Computed values

r2SCAN+rVV10 predicts that V3O6(AsO4) [P-4m2] has a unit-cell volume of 172.3 Å³ and a number of formula units Z of 1.
PBEsol gives O$_{8}$ScSi$_{2}$Ta [I$\bar{4}$m2, #119] a unit-cell volume of 249.1 Å³ and a number of formula units Z of 2.
PET-OMat-S (machine-learned potential) gives In$_{2}$Se$_{2}$Te$_{2}$Zn [Fmm2, #42] a unit-cell volume of 896.4 Å³ and a number of atoms in the cell of 28.
GAM gives InAl3P2As2 [R3m] a unit-cell volume (hexagonal axes) of 566.0 Å³ and a number of formula units Z of 3.
r2SCAN gives GaN$_{4}$Sc$_{3}$ [P$\bar{6}$m2, #187] a unit-cell volume of 103.2 Å³, a number of formula units Z of 1 and a volume per atom of 12.91 Å³.
PBEsol predicts that As$_{3}$MoY [P2$_{1}$/m, #11] has a unit-cell volume (Z = 2) of 292.6 Å³ and a volume per atom of 29.26 Å³.
PBEsol gives Mg$_{3}$Mo$_{2}$Rh$_{6}$W [Cmmm, #65] a unit-cell volume (Z = 2) of 349.8 Å³.
HSEsol gives hafnium zirconate [Cmmm, #65] a unit-cell volume of 149.2 Å³ and a number of atoms in the cell of 12.